DFT results

crystal & space group & case & method & remark & magnetization M [μ_B/atom] \\
\hline
UAuGe & P6$_{3}$/mmc & - & DFT (r2SCAN) & - & 0.00 \\
Sr$_{2}$HfZn & P4/mmm & - & DFT (r2SCAN) & - & 0.03 \\
Sr2MnWO6 & P21/c & - & r2SCAN+U & - & 0.00 \\
CrTiSiC$_{3}$ & P3m1 & on the lattice of WTiSiC3 & DFT (PBEsol) & - & 0.30 \\
Ca$_{2}$NpF$_{8}$ & I4/mmm & - & r2SCAN+U & - & 0.27 \\
PdAu$_{2}$Te$_{6}$ & P-31m & - & r2SCAN+rVV10 & - & 0.00 \\
TaV$_{2}$PtN & P4/mmm & - & DFT (r2SCAN) & - & 0.00 \\
NaBaMnCl$_{6}$ & C2 & - & r2SCAN+U+rVV10 & - & 0.44 \\
Sc$_{3}$C$_{2}$S$_{2}$ & C2/m & - & DFT (r2SCAN) & - & 0.00 \\
Rb$_{3}$Li$_{2}$HgF$_{9}$ & P-3m1 & - & DFT (r2SCAN) & - & 0.00 \\
BaFe2(P2O7)2 & P-1 & - & r2SCAN+U & - & 0.00 \\
Ti8C4N3 & C2/m & - & DFT (r2SCAN) & - & 0.00 \\
Al$_{2}$Te$_{2}$Se & Imm2 & - & DFT (r2SCAN) & - & 0.00 \\
Tl$_{2}$ReI$_{2}$Br$_{4}$ & C2/m & - & r2SCAN+rVV10 & - & 0.00 \\
AlPO$_{4}$ & I-4 & - & SCAN & - & 0.00 \\
Rh$_{2}$NbIn & Fm-3m & - & DFT (r2SCAN) & - & 0.28 \\
Y$_{3}$AlPo$_{6}$ & Cmc2$_{1}$ & - & HSEsol & - & 0.00 \\
CsLiFe$_{2}$I$_{8}$ & P-3 & - & r2SCAN+U+rVV10 & - & 0.00 \\
Ni$_{2}$VBO$_{6}$ & Pnma & - & r2SCAN+U & - & 0.00 \\
TiCo$_{4}$Rh & F-43m & - & DFT (r2SCAN) & - & 1.13 \\
FeAu4 & I4/mmm & (101) surface, 8.4 Å film & DFT (r2SCAN) & - & 0.66 \\
CsK$_{2}$Cr$_{3}$Te$_{6}$ & C2/m & spins alternating (100) planes & PBEsol+SOC & - & 0.00 \\
Cs$_{4}$SeCl$_{2}$ & I4$_{1}$/amd & - & r2SCAN+rVV10 & - & 0.00 \\
Zr3Co3Ge3H2 & P-62m & - & DFT (r2SCAN) & - & 0.00 \\
CsCdUBr$_{6}$ & P312 & - & r2SCAN+U & - & 0.33 \\
ScReAl & Imma & - & DFT (r2SCAN) & - & 0.00 \\
NaGeVS$_{3}$ & P2$_{1}$/m & - & r2SCAN+rVV10 & - & 0.33 \\
Mn$_{3}$CoP$_{3}$ & Cmc2$_{1}$ & - & r2SCAN+rVV10 & the magnetic order is undecided & 0.27 \\
NbFeBC & P4/nmm & - & GAM & - & 0.49 \\
TlSbO$_{2}$ & Pbcm & - & DFT (PBEsol) & - & 0.00 \\
millerite (NiS) & R3m & - & optB88-vdW & - & 0.00 \\
SiMnSe4 & C2/m & - & DFT (r2SCAN) & - & 0.49 \\